Calculated properties

When (C2H4O)(Br2) (P-1) is calculated with r2SCAN+D4, the magnetic moment is 0.00 μB/formula unit.

When GdNi2Si2 (#139) is calculated with r2SCAN, the magnetic moment is 0.00 μB/formula unit.

We ran r2SCAN on Li3GdRh5B (#10) and found that its magnetic moment is 6.09 μB/formula unit.

When Zn2CrS4 (#40) is calculated with rev-vdW-DF2 (remark: another spin order may be lower), the magnetic moment is 2.00 μB/formula unit.

We ran r2SCAN on KSmS2 (R-3m) (remark: 4f moments left out) and found that its magnetic moment is 0.00 μB/formula unit.

When Sr3Ga3N5 (#2) is calculated with r2SCAN, the magnetic moment is 0.00 μB/formula unit.

When Na2NiCl6 (Fm-3m) is calculated with PBE, the magnetic moment is 0.00 μB/formula unit.

When GdCuO2 (#166) is calculated with r2SCAN+U, the magnetic moment is 0.00 μB/formula unit.

When InGa4N5 (I-4m2) is calculated with r2SCAN, the magnetic moment is 0.00 μB/formula unit.

When V2WO6 (#136) is calculated with r2SCAN, the magnetic moment is 0.00 μB/formula unit.

We ran r2SCAN on Ca3(AsO4)2 (#15) and found that its magnetic moment is 0.00 μB/formula unit.

We ran r2SCAN on half-Heusler MnCoSb (remark: doubtful) and found that its magnetic moment is 3.11 μB/formula unit.

We ran r2SCAN on ScMn2 (#63) and found that its magnetic moment is 0.1 μB/formula unit.

We ran r2SCAN+rVV10 on AsS2 (#5) and found that its magnetic moment is 0.00 μB/formula unit.

When Hf15MoC16 (Im-3m) is calculated with r2SCAN, the magnetic moment is 0.00 μB/formula unit.

When RbAgZn (#129) is calculated with PBE, the magnetic moment is 0.00 μB/formula unit.

We ran PBE on AuSiAs (#198) and found that its magnetic moment is 0.00 μB/formula unit.

When CaMg4Pd (Pmma) is calculated with r2SCAN, the magnetic moment is 0.00 μB/formula unit.

When YMn6Ge6 (#191) is calculated with TPSS (remark: other calculations of this phase find no net moment), the magnetic moment is 11.55 μB/formula unit.

When Mo3Sb7 (Im-3m) is calculated with LAK, the magnetic moment is 1.94 μB/formula unit.

We ran r2SCAN on YSc4Si4 (P212121) and found that its magnetic moment is 1.24 μB/formula unit.

When ThS2 (#194) is calculated with HSE06+D3, the magnetic moment is 0.00 μB/formula unit.

When Li16MnFe8B7O32 (#5) is calculated with HSE06 (remark: the magnetic order is undecided), the magnetic moment is 6.00 μB/formula unit.

We ran r2SCAN on LiAlGeS4 (#82) and found that its magnetic moment is 0.00 μB/formula unit.

When Mn2OF2 (#15) is calculated with r2SCAN+U, the magnetic moment is 0.00 μB/formula unit.

When (POCl3)(Cl2) (#160) is calculated with r2SCAN+D4, the magnetic moment is 0.00 μB/formula unit.

When EuB5O7F3 (#36) is calculated with r2SCAN, the magnetic moment is 7.00 μB/formula unit.

When Fe3Co2 (P4/mmm) is calculated with HSE06, the magnetic moment is 12.45 μB/formula unit.

When La10Sn4O3 (#139) is calculated with PBEsol, the magnetic moment is 0.00 μB/formula unit.

We ran optB86b-vdW on Pb2As (#164) and found that its magnetic moment is 0.00 μB/formula unit.

We ran r2SCAN+rVV10 on MoGeBi (P-4m2) and found that its magnetic moment is 0.00 μB/formula unit.

When LuPb3 (Pm-3m) is calculated with r2SCAN, the magnetic moment is 0.00 μB/formula unit.